First-principles data

[r2SCAN+U] Ga2MnO8W (Cmmm, No. 65): centroid of the Mn-projected phonon DOS = 328 cm⁻¹, centroid of the Ga-projected phonon DOS = 223 cm⁻¹, centroid of the W-projected phonon DOS = 182 cm⁻¹, centroid of the O-projected phonon DOS = 480 cm⁻¹
[r2SCAN+rVV10] ZnCoP2S6 (P21): interlayer sliding barrier = 1.17 meV/Å²
[PET-MAD-S 1.6 (machine-learned potential)] IrMgRuTi (F-43m, No. 216), -1% (111) biaxial strain: lowest zone-center optical phonon frequency (negative if imaginary) = 173.5 cm⁻¹
[r²SCAN] HfRh2Sc (P4/mmm, No. 123): average Sc Bader charge = 1.59 e, average Hf Bader charge = 1.60 e, average Rh Bader charge = -1.60 e
[r2SCAN+rVV10] AsPSb2 (Cm, No. 8): enthalpy of formation = 0.05 eV per atom
[r²SCAN] Al4Au3InY2 (P-4m2, No. 115): density of states at the Fermi level = 0.31 per eV per atom
[r2SCAN+rVV10 with HSE06 band edges] S3SeSr4 (C2/m, No. 12), v_Sr defect, 4i position, fractional coordinates 0.37, 0, 0.13: zero-phonon line (ZPL) for electron capture at q = -1 = 2.18 eV, d_FC (electron capture, initial charge state -1) = 0.48 eV, average vibrational quantum for electron capture by a centre of charge -1 = 22 meV, lower-bound estimate of the Huang–Rhys parameter S for electron trapping in charge state -1 = 22.0, classical electron capture barrier for charge state -1 = 1.51 eV, PL band maximum ħω_max for radiative capture of a CBM electron in charge state -1 = 1.70 eV
[r²SCAN] Au7Ca2Sn2 (C2/m, No. 12): shortest Au–Au bond length = 2.77 Å, shortest Au–Sn bond length = 2.77 Å, shortest Ca–Au bond length = 3.08 Å
[r²SCAN] CuPt2Zn5 (I4/mmm, No. 139): unscreened Drude plasma energy = 7.87 eV, minimum unscreened plasma energy over polarizations = 7.25 eV, energy of the lowest plasmon mode = 12.56 eV, plasmonic quality factor −ε_1/ε_2 at 633 nm = 1.8, opaque-surface solar absorptance α_sol = 25 %, T_lum (film thickness 10 nm) = 38 %
[r2SCAN+U+rVV10] CrF6Sn2 (P-1, No. 2): average Cr Bader charge = 1.55 e, average Sn Bader charge = 1.63 e, average F Bader charge = -0.80 e
[r²SCAN] AlLiNiZr (F-43m, No. 216): mean Bader basin volume V_Bader of Li = 3.0 Å³, mean Bader basin volume V_Bader of Zr = 15.6 Å³, mean Bader basin volume V_Bader of Ni = 23.4 Å³, mean Bader basin volume V_Bader of Al = 15.4 Å³
[r²SCAN] Sr2Cu2Sn (Immm): n(Cu 3d) per atom summed over filled states = 9.8, band center ε_3d − E_F of occupied Cu states = -2.97 eV, n(Sn 5s) per atom summed over filled states = 1.7, band center ε_5s − E_F of occupied Sn states = -7.39 eV, n(Sn 5p) per atom summed over filled states = 4.1, band center ε_5p − E_F of occupied Sn states = -2.09 eV